We ran r²SCAN+rVV10 on C14H13NOS (space group P21) and found that its unit cell volume (60 atoms) is 576.0 Å³.